When monoclinic Ca2CoLa4Ni3 in Cm, monoclinic (-1% biaxial strain in the (001) plane) is calculated with PET-OMat-S (machine-learned potential), the frequency of the lowest Γ-point optical mode (negative values denote imaginary frequencies) is 51.82 cm^-1.
When CuGa2AsS2 in I-4m2 is calculated with r²SCAN, the electron–LO-phonon coupling constant α_e is 0.152, the polaronic binding energy of a conduction electron is 5.6 meV, the conduction-band polaron mass is 0.11 mₑ, the hole–LO-phonon Fröhlich coupling α_h is 0.341, the E_b (hole polaron) is 13 meV and the hole polaron effective mass is 0.59 mₑ.
When matlockite-type lead fluoroiodide is calculated with r2SCAN shifted to the HSE06 gap + SOC, the calculated absorption edge offset above E_g is 0.61 eV, the absorption threshold for vertical transitions at α = 10 μm⁻¹ is 3.39 eV, the optical absorption coefficient for vertical transitions at a wavelength of 589 nm is 0.00 per μm and the ideal solar cell efficiency η (thickness L = 0.5 μm, direct absorption) is 6.5 %.
We ran HSE06 on orthorhombic Cl7KMn2 in Cmmm, orthorhombic (remark: not the ground state) and found that its atomic volume is 29 Å3/atom.
We ran derived from the RPA on the volume (on r2SCAN's orbitals) on monoclinic N10Si7Sr in Pc, monoclinic and found that its theoretical density from the RPA equilibrium volume is 3.298 g/cc.
When monoclinic Ce2F12Tl5 in C2/m, monoclinic is calculated with r2SCAN+U, the current spin polarisation P is 100 %.
When orthorhombic Rb2Se3 in Cmc21, orthorhombic is calculated with r2SCAN+rVV10, the compression modulus is 18 GPa.
When holes in Na2NiO2 in Cmc21 is calculated with r2SCAN+U + SOC, the largest ratio of power factor to scattering time at 300 K is 37 ×10¹⁰ W/(m K² s), the largest ratio of power factor to scattering time at 600 K is 52 ×10¹⁰ W/(m K² s) and the largest ratio of power factor to scattering time at 900 K is 57 ×10¹⁰ W/(m K² s).
We ran r²SCAN on MgRh4Se8 in F-43m and found that its N_4d(E_F) of Rh in states/(eV·Rh atom) is 1.03 and its N_4p(E_F) of Se in states/(eV·Se atom) is 1.14.
We ran r²SCAN on orthorhombic InS4Y6 in Cmcm, orthorhombic and found that its principal EFG component V_zz at the In site is 6.80 ×10²¹ V/m², its asymmetry parameter of the electric field gradient at In is 0.33, its In NQCC (absolute value) is 127 MHz and its highest-frequency In NQR line is 21.0 MHz.
When monoclinic Cd2O5U in C2/c, monoclinic is calculated with r²SCAN, the phonon free energy at 50 K is 51 meV atom⁻¹, the phonon free energy at 100 K is 48 meV atom⁻¹, the phonon free energy at 200 K is 33 meV atom⁻¹, the phonon free energy at 298 K is 10 meV atom⁻¹, the phonon free energy at 600 K is -101 meV atom⁻¹ and the phonon free energy at 1000 K is -305 meV atom⁻¹.
When a Zn vacancy defect complexed with an interstitial H atom in zinc-blende ZnS is calculated with HSE06 (remark: the host may rearrange around v_Zn–H_i(+1); the host may rearrange around v_Zn(+1)), the binding energy (Fermi energy at the valence band edge, energy released on pairing) is 1.32 eV.
When Th3P4-type La3S4 is calculated with revPBE+D3, the polycrystalline shear modulus G is 37.7 GPa, the polycrystalline elastic modulus E is 98.1 GPa, the Poisson's ratio (polycrystalline average) is 0.303, the C11 is 137 GPa, the C12 is 55.7 GPa and the C13 is 55.7 GPa.
When TlBiMn2O6 in R3 is calculated with r2SCAN+U, the total spin mag. moment incl. SO coupling is 7.99 μB per formula unit.
When orthorhombic cobalt carbonate (CoCO3) in Pnma, orthorhombic is calculated with HSE06, the calculated bandgap is 4.8 eV.
When the hexagonal calcium monophosphide (10-10)/cubic copper vanadium selenide (110) heterojunction is calculated with r2SCAN+rVV10 with HSE06 band edges, the ΔE_v (film relative to the substrate) is 1.11 eV and the ΔE_c (film relative to the substrate) is 0.440 eV.
When tetragonal Hg2MgS4Zn in I-4, tetragonal is calculated with r2SCAN+rVV10, the ΔH_f is -0.7 eV atom⁻¹.
When C14H13NO7 in P21 is calculated with r2SCAN+rVV10 shifted to the HSE06 gap, the principal index of refraction at λ = 589 nm with vibration direction 40° from c is 1.61, the refractive index along the b axis at 589 nm is 2.00 and the principal refractive index at 589 nm (28° from a) is 2.02.
When monoclinic Hf4NO in P21/c, monoclinic is calculated with r²SCAN, the mean Bader charge on hafnium atoms is 0.87 e, the mean Bader charge on oxygen atoms is -1.50 e and the mean Bader charge on nitrogen atoms is -1.96 e.
When Ca2Y2Au3 in R-3m is calculated with r²SCAN, the density of states at the Fermi energy including spin-orbit interaction is 0.67 per eV per atom.
We ran r2SCAN+rVV10 on melt-quenched amorphous GaGeSe (atomic ratio Ga:Ge:Se = 12:24:64) (remark: a learned potential made the glass) and found that its density ρ is 4.405 g/cc, its Young's modulus (Y) is 21.642 GPa, its average coordination number is 2.823, its average bond length is 2.396 Å and its energy of formation from the elements is -0.310 eV atom⁻¹.
We ran r2SCAN+rVV10 on orthorhombic Bi2TeO6(010) deposited on tetragonal copper zinc germanium sulfide (001) and found that its work of separation per unit area is 0.709 J m⁻², its shortest interatomic distance across the interface is 2.11 Å and its interfacial dipole is 0.701 eV.
When V11Ga in Immm is calculated with r²SCAN, the N_3d(E_F) of V in states/(eV·V atom) is 1.15, the N_4s(E_F) of Ga in states/(eV·Ga atom) is 0.039 and the N_4p(E_F) of Ga in states/(eV·Ga atom) is 0.25.
We ran rMS-RPBEl on tetragonal BaHfO6Ti2 in P4/mmm, tetragonal and found that its N(E) within ~0.2 eV of E_F is 0.464 states/eV per atom.
When monoclinic AsCo4Ge3 in Pm, monoclinic (no spin) is calculated with r²SCAN, the density ρ is 8.50 g/cc, the cohesive energy per atom is 4.29 eV atom⁻¹ and the density of states at the Fermi level is 0.418 per eV per atom.
We ran HSE06 on orthorhombic Ag2Cl2HgO in Cmc21, orthorhombic and found that its calculated bandgap is 2.0 eV.
We ran r²SCAN on Cu4GaSn in Cmcm and found that its reflectance at 450 nm is 66 %, its reflectance at 550 nm is 68 %, its reflectance at 633 nm is 73 % and its reflectance at 650 nm is 74 %.
When orthorhombic Ga4Ti3 in Immm, orthorhombic is calculated with SevenNet-l3i5 (machine-learned potential), the ΔH_f is -0.4 eV atom⁻¹.
When the interface of gallium antimonide with cadmium selenide, pseudomorphic on GaSb(110) is calculated with HSE06 + SOC (remark: this method failed a lab check: barrier for electrons), the ΔE_c (second layer relative to the first layer) is -0.679 eV.
When tetragonal Al2CoPt3 in P4mm, tetragonal is calculated with r²SCAN (remark: doubtful), the magnetization M is 0.2 μB/atom.
We ran r²SCAN on monoclinic AsOSSc3 in P21/m, monoclinic and found that its O NQCC (absolute value) is 0.320 MHz, its highest-frequency O NQR line is 0.094 MHz, its principal EFG component V_zz at the S site is -0.86 ×10²¹ V/m², its asymmetry parameter of the electric field gradient at S is 0.44, its S NQCC (absolute value) is 1.45 MHz and its highest-frequency S NQR line is 0.747 MHz.
When orthorhombic AcLaS3 in Pnma, orthorhombic is calculated with r2SCAN+rVV10, the principal EFG component V_zz at the La site is -4.32 ×10²¹ V/m², the asymmetry parameter of the electric field gradient at La is 0.83, the La NQCC (absolute value) is 21.5 MHz, the highest-frequency La NQR line is 4.26 MHz, the principal EFG component V_zz at the Ac site is -17.3 ×10²¹ V/m² and the asymmetry parameter of the electric field gradient at Ac is 0.49.